Computed values

* Si2GeO6 (C222, orthorhombic): MACE-MPA-0+D3(BJ) (machine-learned potential) unit cell volume 263.6 Å³, number of formula units Z 2
* A15 Mo3Al (Pm-3n, cubic): MS1 unit cell volume (8 atoms) 120.7 Å³, volume per atom 15.09 Å³